DFT results

r²SCAN+rVV10 gives AgGe2TeSe2 (space group Cmc2_1) an energy of formation of -0.07 eV/atom.
HSE predicts that alpha-Hg3S2Cl2 (space group I2_13) has a calculated least direct gap of 3.15 eV, a calculated band gap with spin-orbit coupling of 3.12 eV and a calculated least direct gap with spin-orbit coupling of 3.13 eV. Experiment gives Hg3S2Cl2 (I213) an optical gap of 3.2 eV and a band gap of 2.56 eV (indirect).
rev-vdW-DF2 gives Ag2MgC2O6 (space group P-3) an energy of formation of -1.39 eV/atom.
r²SCAN gives RuWV (space group P4/nmm) a width of hyperbolic range of 0.00 eV and a mean interband ε2 from 800 to 2500 nm of 64.
r²SCAN+U predicts that PuLiCs2Cl6 (space group Fm-3m) has a quadrupole coupling size (Li) of 0.015 MHz, a highest NQR line (Li) of 0.007 MHz, a field gradient Vzz (Cl) of 4.22 ×10²¹ V/m², a field gradient's asymmetry (Cl) of 0.04, a quadrupole coupling size (Cl) of 8.33 MHz and a highest NQR line (Cl) of 4.17 MHz.
r²SCAN predicts that Re2Lu5O12 (space group C2/m) has a calculated least direct gap of 0.15 eV and a calculated band gap with spin-orbit coupling of 0.07 eV.
r²SCAN gives Sn4Ti8ON3 (space group P-3m1) a width of hyperbolic range of 0.00 eV and a mean interband ε2 from 800 to 2500 nm of 34.
r²SCAN predicts that AlGaAs2 (110) contacted by WB has an interface energy of 1.99 J/m².
r²SCAN predicts that Y2CoIrAl (space group Imm2) has an elastic constant (C44) of 27.3 GPa, an elastic constant (C55) of 49.7 GPa and an elastic constant (C66) of 44.5 GPa.
r²SCAN predicts that La7Co2In3 (space group Cmmm) has a states at the Fermi level per eV per atom of its element (La 5d) of 0.75, a states at the Fermi level per eV per atom of its element (La 4f) of 0.10, a states at the Fermi level per eV per atom of its element (Co 3d) of 0.29, a states at the Fermi level per eV per atom of its element (In 5s) of 0.017 and a states at the Fermi level per eV per atom of its element (In 5p) of 0.37.
PBEsol+DMFT predicts that MoTaCN (space group Pmm2) has a calculated band gap of 0.00 eV.
r²SCAN+rVV10 gives C6H28As4N2O20Zn4 (space group P-1) an electrons per atom (filled shells, C 2p) of 3.1, a band centre from the valence band top (filled shells, C 2p) of -5.03 eV, an electrons per atom (filled shells, As 4s) of 0.5, a band centre from the valence band top (filled shells, As 4s) of -8.75 eV, an electrons per atom (filled shells, As 4p) of 1.2 and a band centre from the valence band top (filled shells, As 4p) of -4.71 eV.
r²SCAN predicts that the (010) surface of CaCuIn2 (space group Cmcm) (ending in Ca over 2 In) has a work function of 2.96 eV.
DD-RSH-CAM predicts that interstitial H in L-SbOF (space group Pnma) has a transition level above valence band (+1/-1) of 3.47 eV and a transition level below conduction band (+1/-1) of 1.75 eV.
r²SCAN predicts that Ga2MnSc (space group Cmcm) has a nearest neighbours (Ga–Ga) of 2.51 Å, a nearest neighbours (Mn–Ga) of 2.56 Å and a nearest neighbours (Sc–Ga) of 2.87 Å.
r²SCAN predicts that rock-salt yttrium phosphide has a Poisson's ratio (Hill average) of 0.211, a longitudinal speed of sound in a polycrystal of 6.363 km/s, a transverse speed of sound in a polycrystal of 3.851 km/s and an elastic Debye temperature of 446.2 K.
r²SCAN+rVV10 predicts that Ca16Si3Sb2Te7 (space group P1) has an energy of formation of -1.32 eV/atom.
r²SCAN predicts that AlZn3Ni12 (space group P4/mmm) has a field gradient Vzz (Al) of -0.17 ×10²¹ V/m², a field gradient's asymmetry (Al) of 0.00, a quadrupole coupling size (Al) of 0.590 MHz and a highest NQR line (Al) of 0.177 MHz.
HSE06 + spin-orbit coupling gives free holes in Nb3BiO9 (space group P2_1/m) a Seebeck coefficient at 900 K (doping 1e+18 per cm³) of 755 μV/K, a Seebeck coefficient at 900 K (doping 1e+19 per cm³) of 557 μV/K, a Seebeck coefficient at 900 K (doping 1e+20 per cm³) of 359 μV/K and a Seebeck coefficient at 900 K (doping 1e+21 per cm³) of 162 μV/K.
HSE gives a N atom occupying a S lattice site in cesium tetrathioarsenate (space group Pnma) (on the 4c site with fractional coordinates (0.21, 0.25, 0.75)) a transition level above valence band (+2/+1) of 0.27 eV, a transition level below conduction band (+2/+1) of 3.21 eV, a transition level above valence band (+1/0) of 1.07 eV, a transition level below conduction band (+1/0) of 2.40 eV, a transition level above valence band (0/-1) of 2.22 eV and a transition level below conduction band (0/-1) of 1.25 eV.
r²SCAN predicts that ZnZr3Hf2 (space group P4/mmm) has a nearest neighbours (Zr–Zn) of 2.92 Å and a nearest neighbours (Hf–Zr) of 3.14 Å.
r²SCAN+rVV10 gives C12H14N2S6 (space group P-1) a distance to the next valence band of 0.17 eV.
r²SCAN predicts that cesium tetrafluoroberyllate (space group P2_1/c) has an energy above hull of 23 meV/atom, a cohesive energy of 4.53 eV/atom and a density of 4.08 g/cm³.
HSE predicts that the (110) surface of TiCr2La2BaO9 (space group Cmmm) (terminated by a half-occupied layer of BaO, with CrO2 beneath, from the bulk band edges) has a surface electron affinity of 0.79 eV.